DFT results

BaCa₂BiAs (No. 99) by r²SCAN + SOC => Seebeck coefficient at zero doping and T = 900 K -597 μV K⁻¹
CuP₁₀ (No. 2) by r²SCAN + SOC (remark: The undoped crystal's own electrons and holes change the coefficient by 10 μV/K or more up to 10¹⁸ per cm³ at 900 K, and the second set's often at heavier doping and lower temperature too. Those values hang on the gap, and on giving electrons and holes the same relaxation time. r2SCAN usually makes a gap too narrow. HSE06 gives these bands a gap of 1.67 eV) => Seebeck coefficient at zero doping and T = 600 K -341 μV K⁻¹, Seebeck coefficient at zero doping and T = 900 K -199 μV K⁻¹
GaTe (gallium telluride) (No. 160) by r²SCAN + SOC (remark: The undoped crystal's own electrons and holes change the coefficient by 10 μV/K or more up to 10¹⁸ per cm³ at 600 K and up to 10¹⁹ at 900 K, and the second set's often at heavier doping and lower temperature too. Those values hang on the gap, and on giving electrons and holes the same relaxation time. r2SCAN usually makes a gap too narrow. HSE06 gives these bands a gap of 0.87 eV) => Seebeck coefficient at zero doping and T = 600 K -58 μV K⁻¹, Seebeck coefficient at zero doping and T = 900 K -66 μV K⁻¹
Cu₂ZrSe₃ (No. 12) by r²SCAN + SOC (remark: The undoped crystal's own electrons and holes change the coefficient by 10 μV/K or more up to 10¹⁸ per cm³ at 600 K and up to 10¹⁹ at 900 K, and the second set's often at heavier doping and lower temperature too. Those values, of which some even have their sign reversed, hang on the gap, and on giving electrons and holes the same relaxation time. r2SCAN usually makes a gap too narrow) => undoped thermopower at 300 K with ∇T along the direction of best electrical conduction 66 μV K⁻¹, undoped thermopower at 600 K with ∇T along the direction of best electrical conduction -112 μV K⁻¹, undoped thermopower at 900 K with ∇T along the direction of best electrical conduction -129 μV K⁻¹, thermopower S at 300 K (undoped, direction of second-highest electrical conductivity) -166 μV K⁻¹, thermopower S at 600 K (undoped, direction of second-highest electrical conductivity) -170 μV K⁻¹, thermopower S at 900 K (undoped, direction of second-highest electrical conductivity) -126 μV K⁻¹
Ca₅Ga₂Sb₆ (No. 55) by r²SCAN + SOC (remark: The undoped crystal's own electrons and holes change the coefficient by 10 μV/K or more up to 10¹⁹ per cm³ at 300 K, up to 10²⁰ at 600 K and up to 10²⁰ at 900 K, and the second set's often at heavier doping and lower temperature too. Those values, of which some even have their sign reversed, hang on the gap, and on giving electrons and holes the same relaxation time. r2SCAN usually makes a gap too narrow. HSE06 gives these bands a gap of 0.30 eV) => undoped thermopower at 300 K with ∇T along a 46 μV K⁻¹, undoped thermopower at 600 K with ∇T along a 45 μV K⁻¹, undoped thermopower at 900 K with ∇T along a 41 μV K⁻¹, Sb (undoped, 300 K) -203 μV K⁻¹, Sb (undoped, 600 K) -155 μV K⁻¹, Sb (undoped, 900 K) -132 μV K⁻¹
Cu₂ZrTeSeS (No. 12) by HSE06 + SOC => Seebeck coefficient at zero doping and T = 600 K 295 μV K⁻¹, Seebeck coefficient at zero doping and T = 900 K 216 μV K⁻¹
GeSb₂Te₄ (GST124) (No. 55) by HSE06 + SOC => undoped thermopower at 300 K with ∇T along a 198 μV K⁻¹, undoped thermopower at 600 K with ∇T along a 122 μV K⁻¹, undoped thermopower at 900 K with ∇T along a 94 μV K⁻¹, Sb (undoped, 300 K) -730 μV K⁻¹, Sb (undoped, 600 K) -398 μV K⁻¹, Sb (undoped, 900 K) -263 μV K⁻¹
BaCu₂SiTe₄ (No. 23) by r²SCAN + SOC (remark: The undoped crystal's own electrons and holes change the coefficient by 10 μV/K or more up to 10¹⁹ per cm³ at 300 K, up to 10¹⁹ at 600 K and up to 10²⁰ at 900 K, and the second set's often at heavier doping and lower temperature too. Those values, of which some even have their sign reversed, hang on the gap, and on giving electrons and holes the same relaxation time. r2SCAN usually makes a gap too narrow. HSE06 gives these bands a gap of 0.59 eV) => Seebeck coefficient at zero doping and T = 300 K -49 μV K⁻¹, Seebeck coefficient at zero doping and T = 600 K -35 μV K⁻¹, Seebeck coefficient at zero doping and T = 900 K -35 μV K⁻¹
Ba₂PtO₃ (No. 71) by HSE06 + SOC => undoped thermopower at 900 K with ∇T along a -666 μV K⁻¹, Sb (undoped, 900 K) -669 μV K⁻¹, thermoelectric power of the undoped crystal parallel to the c axis at 900 K -1038 μV K⁻¹
Y3In3HfSe8 (R-3m) by HSE06 + SOC => undoped thermopower at 300 K with ∇T along a -126 μV K⁻¹, undoped thermopower at 600 K with ∇T along a -80 μV K⁻¹, undoped thermopower at 900 K with ∇T along a -56 μV K⁻¹, thermoelectric power of the undoped crystal parallel to the c axis at 300 K 1086 μV K⁻¹, thermoelectric power of the undoped crystal parallel to the c axis at 600 K 613 μV K⁻¹, thermoelectric power of the undoped crystal parallel to the c axis at 900 K 454 μV K⁻¹
α-Na₂MgPb by HSE06 + SOC => Seebeck coefficient at zero doping and T = 300 K 3 μV K⁻¹, Seebeck coefficient at zero doping and T = 900 K -25 μV K⁻¹
pyrite-type platinum dibismuthide by r²SCAN + SOC (remark: The undoped crystal's own electrons and holes change the coefficient by 10 μV/K or more up to 10²¹ per cm³ at 300 K, up to 10²¹ at 600 K and up to 10²¹ at 900 K, and the second set's often at heavier doping and lower temperature too. Those values hang on the overlap, and on giving electrons and holes the same relaxation time. HSE06 gives these bands no gap) => Seebeck coefficient at zero doping and T = 300 K 9 μV K⁻¹, Seebeck coefficient at zero doping and T = 600 K 12 μV K⁻¹, Seebeck coefficient at zero doping and T = 900 K 3 μV K⁻¹
AgF (silver fluoride) (No. 194) by HSE06 + SOC => undoped thermopower at 900 K with ∇T along a -713 μV K⁻¹, thermoelectric power of the undoped crystal parallel to the c axis at 900 K -390 μV K⁻¹
BiOSe (No. 139) by HSE06 + SOC => undoped thermopower at 600 K with ∇T along a -265 μV K⁻¹, undoped thermopower at 900 K with ∇T along a -201 μV K⁻¹, thermoelectric power of the undoped crystal parallel to the c axis at 600 K -473 μV K⁻¹, thermoelectric power of the undoped crystal parallel to the c axis at 900 K -377 μV K⁻¹
CuIn₂AsTe₂ (No. 119) by HSE06 + SOC => Seebeck coefficient at zero doping and T = 300 K -560 μV K⁻¹, Seebeck coefficient at zero doping and T = 600 K -282 μV K⁻¹, Seebeck coefficient at zero doping and T = 900 K -191 μV K⁻¹
GeAs₂ (germanium diarsenide) (No. 55) by r²SCAN + SOC (remark: The undoped crystal's own electrons and holes change the coefficient by 10 μV/K or more up to 10¹⁸ per cm³ at 900 K, and the second set's often at heavier doping and lower temperature too. Those values hang on the gap, and on giving electrons and holes the same relaxation time. r2SCAN usually makes a gap too narrow. HSE06 gives these bands a gap of 1.24 eV) => undoped thermopower at 600 K with ∇T along a 92 μV K⁻¹, undoped thermopower at 900 K with ∇T along a 70 μV K⁻¹, Sb (undoped, 600 K) -416 μV K⁻¹, Sb (undoped, 900 K) -281 μV K⁻¹, thermoelectric power of the undoped crystal parallel to the c axis at 600 K -652 μV K⁻¹, thermoelectric power of the undoped crystal parallel to the c axis at 900 K -437 μV K⁻¹
PdGeS (No. 29) by r²SCAN + SOC (remark: The undoped crystal's own electrons and holes change the coefficient by 10 μV/K or more up to 10¹⁸ per cm³ at 300 K, up to 10¹⁹ at 600 K and up to 10²⁰ at 900 K, and the second set's often at heavier doping and lower temperature too. Those values, of which some even have their sign reversed, hang on the gap, and on giving electrons and holes the same relaxation time. r2SCAN usually makes a gap too narrow. HSE06 gives these bands a gap of 0.46 eV) => undoped thermopower at 300 K with ∇T along a -204 μV K⁻¹, undoped thermopower at 600 K with ∇T along a -130 μV K⁻¹, undoped thermopower at 900 K with ∇T along a -99 μV K⁻¹, Sb (undoped, 600 K) -27 μV K⁻¹, Sb (undoped, 900 K) -10 μV K⁻¹
Ca₃SnH₂ (No. 63) by HSE06 + SOC => thermoelectric power of the undoped crystal parallel to the c axis at 300 K -834 μV K⁻¹, thermoelectric power of the undoped crystal parallel to the c axis at 600 K -473 μV K⁻¹, thermoelectric power of the undoped crystal parallel to the c axis at 900 K -338 μV K⁻¹
TaNiP (Pnma) by r²SCAN + SOC (remark: The undoped crystal's own electrons and holes change the coefficient by 10 μV/K or more up to 10²¹ per cm³ at 300 K, up to 10²¹ at 600 K and up to 10²¹ at 900 K, and the second set's often at heavier doping and lower temperature too. Those values hang on the overlap, and on giving electrons and holes the same relaxation time. r2SCAN can close a real gap. HSE06 gives these bands no gap) => undoped thermopower at 300 K with ∇T along a 8 μV K⁻¹, undoped thermopower at 600 K with ∇T along a -1 μV K⁻¹, undoped thermopower at 900 K with ∇T along a -5 μV K⁻¹, Sb (undoped, 300 K) 9 μV K⁻¹, Sb (undoped, 600 K) -5 μV K⁻¹, Sb (undoped, 900 K) -11 μV K⁻¹
LiBeP (No. 129) by r²SCAN + SOC => undoped thermopower at 900 K with ∇T along a -30 μV K⁻¹, thermoelectric power of the undoped crystal parallel to the c axis at 900 K 67 μV K⁻¹
orthorhombic perovskite barium zirconium sulfide by HSE06 + SOC => undoped thermopower at 900 K with ∇T along a -742 μV K⁻¹, Sb (undoped, 900 K) -802 μV K⁻¹, thermoelectric power of the undoped crystal parallel to the c axis at 900 K -740 μV K⁻¹
SrNb₈O₁₄ (No. 55) by HSE06 + SOC => Seebeck coefficient at zero doping and T = 600 K -576 μV K⁻¹, Seebeck coefficient at zero doping and T = 900 K -426 μV K⁻¹
ordered W₀.₅Mo₀.₅S₂ (No. 164) by r²SCAN + SOC (remark: The undoped crystal's own electrons and holes change the coefficient by 10 μV/K or more up to 10¹⁸ per cm³ at 900 K, and the second set's often at heavier doping and lower temperature too. Those values hang on the gap, and on giving electrons and holes the same relaxation time. r2SCAN usually makes a gap too narrow. HSE06 gives these bands a gap of 1.33 eV) => undoped thermopower at 600 K with ∇T along a -119 μV K⁻¹, undoped thermopower at 900 K with ∇T along a -53 μV K⁻¹
Ag₂ZnIn₂S₅ (No. 8) by r²SCAN + SOC (remark: The undoped crystal's own electrons and holes change the coefficient by 10 μV/K or more up to 10¹⁸ per cm³ at 600 K and up to 10¹⁹ at 900 K, and the second set's often at heavier doping and lower temperature too. Those values, of which some even have their sign reversed, hang on the gap, and on giving electrons and holes the same relaxation time. r2SCAN usually makes a gap too narrow. HSE06 gives these bands a gap of 1.25 eV) => undoped thermopower at 600 K with ∇T along the direction of best electrical conduction -125 μV K⁻¹, undoped thermopower at 900 K with ∇T along the direction of best electrical conduction -81 μV K⁻¹, thermopower S at 600 K (undoped, direction of second-highest electrical conductivity) -484 μV K⁻¹, thermopower S at 900 K (undoped, direction of second-highest electrical conductivity) -355 μV K⁻¹, Seebeck coefficient S of the undoped material at 600 K along the principal axis of lowest conductivity -525 μV K⁻¹, Seebeck coefficient S of the undoped material at 900 K along the principal axis of lowest conductivity -377 μV K⁻¹
LaIr₄B₄ (No. 86) by r²SCAN + SOC (remark: The undoped crystal's own electrons and holes change the coefficient by 10 μV/K or more up to 10²¹ per cm³ at 300 K, up to 10²¹ at 600 K and up to 10²¹ at 900 K, and the second set's often at heavier doping and lower temperature too. Those values, of which some even have their sign reversed, hang on the overlap, and on giving electrons and holes the same relaxation time. r2SCAN can close a real gap. HSE06 gives these bands no gap) => undoped thermopower at 300 K with ∇T along a -31 μV K⁻¹, undoped thermopower at 600 K with ∇T along a -49 μV K⁻¹, undoped thermopower at 900 K with ∇T along a -55 μV K⁻¹, thermoelectric power of the undoped crystal parallel to the c axis at 300 K 18 μV K⁻¹, thermoelectric power of the undoped crystal parallel to the c axis at 600 K 31 μV K⁻¹, thermoelectric power of the undoped crystal parallel to the c axis at 900 K 42 μV K⁻¹
MgNb₄O₁₀ (No. 1) by HSE06 + SOC => Seebeck coefficient at zero doping and T = 600 K -530 μV K⁻¹, Seebeck coefficient at zero doping and T = 900 K -418 μV K⁻¹
Ba₃CrN₃ (No. 176) by r²SCAN + SOC (remark: The undoped crystal's own electrons and holes change the coefficient by 10 μV/K or more up to 10²⁰ per cm³ at 300 K, up to 10²¹ at 600 K and up to 10²¹ at 900 K, and the second set's often at heavier doping and lower temperature too. Those values, of which some even have their sign reversed, hang on the overlap, and on giving electrons and holes the same relaxation time. r2SCAN can close a real gap. HSE06 gives these bands no gap) => undoped thermopower at 300 K with ∇T along a -24 μV K⁻¹, undoped thermopower at 600 K with ∇T along a -41 μV K⁻¹, undoped thermopower at 900 K with ∇T along a -44 μV K⁻¹, thermoelectric power of the undoped crystal parallel to the c axis at 300 K -13 μV K⁻¹, thermoelectric power of the undoped crystal parallel to the c axis at 600 K -20 μV K⁻¹, thermoelectric power of the undoped crystal parallel to the c axis at 900 K -28 μV K⁻¹
BiAsSe3 (P21/m) by HSE06 + SOC => Seebeck coefficient at zero doping and T = 300 K -17 μV K⁻¹, Seebeck coefficient at zero doping and T = 600 K 41 μV K⁻¹, Seebeck coefficient at zero doping and T = 900 K 36 μV K⁻¹
NbRhSi (Pnma) by r²SCAN + SOC (remark: The undoped crystal's own electrons and holes change the coefficient by 10 μV/K or more up to 10²¹ per cm³ at 300 K, up to 10²¹ at 600 K and up to 10²¹ at 900 K, and the second set's often at heavier doping and lower temperature too. Those values hang on the overlap, and on giving electrons and holes the same relaxation time. HSE06 gives these bands no gap) => thermoelectric power of the undoped crystal parallel to the c axis at 300 K 11 μV K⁻¹, thermoelectric power of the undoped crystal parallel to the c axis at 600 K 8 μV K⁻¹, thermoelectric power of the undoped crystal parallel to the c axis at 900 K 1 μV K⁻¹
Ag₄ZrSe₄ (No. 121) by r²SCAN + SOC => undoped thermopower at 900 K with ∇T along a -460 μV K⁻¹, thermoelectric power of the undoped crystal parallel to the c axis at 900 K -639 μV K⁻¹
beta′-Mg₉Si₅ by r²SCAN + SOC (remark: The undoped crystal's own electrons and holes change the coefficient by 10 μV/K or more up to 10¹⁹ per cm³ at 300 K, up to 10¹⁹ at 600 K and up to 10²⁰ at 900 K, and the second set's often at heavier doping and lower temperature too. Those values, of which some even have their sign reversed, hang on the gap, and on giving electrons and holes the same relaxation time. r2SCAN usually makes a gap too narrow. HSE06 gives these bands a gap of 0.17 eV) => Seebeck coefficient at zero doping and T = 300 K -40 μV K⁻¹, Seebeck coefficient at zero doping and T = 600 K -42 μV K⁻¹, Seebeck coefficient at zero doping and T = 900 K -24 μV K⁻¹
sylvanite (AgAuTe₄) by HSE06 + SOC => undoped thermopower at 300 K with ∇T along the direction of best electrical conduction -47 μV K⁻¹, undoped thermopower at 600 K with ∇T along the direction of best electrical conduction -94 μV K⁻¹, undoped thermopower at 900 K with ∇T along the direction of best electrical conduction -54 μV K⁻¹, thermopower S at 300 K (undoped, direction of second-highest electrical conductivity) 24 μV K⁻¹, thermopower S at 600 K (undoped, direction of second-highest electrical conductivity) 41 μV K⁻¹, thermopower S at 900 K (undoped, direction of second-highest electrical conductivity) -4 μV K⁻¹